1. IrCs$_{3}$F$_{6}$ in No. 12: r2SCAN calculated spin-orbit-corrected direct band-gap energy 2.79 eV
2. BiCd(BF4)F6 in P21/c: r2SCAN calculated spin-orbit-corrected direct band-gap energy 3.27 eV